crystal; space group; method; formation enthalpy [eV atom⁻¹]; experiment
cubic intermetallic TiCoPdAl; F-43m; r²SCAN+rVV10; -0.65; -
NaSn(SO4)F; P-1; r²SCAN+rVV10; -1.92; -
orthorhombic UO3 (uranium trioxide); Cmcm; r²SCAN; -3.19; UO3 (phase not stated): formation enthalpy -302 kcal/mol, or -3.27 eV/atom (298 K)
trigonal gold silver antimonide (AuAg2Sb); P-3m1; PET-MAD-S 1.6 (machine-learned potential); 0.16; -
rhombohedral MgGeS3; R-3; LDA; -0.80; -
orthorhombic gallium aluminum bromide (GaAlBr4); Pnna; r²SCAN+D4; -1.05; -
rhombohedral BaCo2(AsO4)2 (BCAO); R-3; r²SCAN+U; -1.86; -
hexagonal cesium palladium selenide (Cs2Pd3Se5); P-6m2; HSEsol; -0.77; -
orthorhombic barium strontium palladium hydride (BaSrPdH4); Pnma; r²SCAN; -0.63; -
CsOsO3; P-6m2; r²SCAN; -1.44; -
cubic manganese nickel germanide (Mn8Ni6Ge3); Pm-3m; r²SCAN; 0.12; -
NaMn(SO4)F; C2/c; r²SCAN; -2.06; -
HgCdPCl2; C2/m; r²SCAN; -0.81; -
orthorhombic intermetallic Rh8IrAg3Zn12; Cmmm; r²SCAN; -0.38; -
rhombohedral TiBr (titanium monobromide); R-3m; r²SCAN+rVV10; -0.98; -
zinc-blende beryllium oxide; -; r²SCAN; -2.97; BeO (wurtzite, P63mc): formation enthalpy -609.6 kJ/mol, or -3.159 eV/atom (298 K)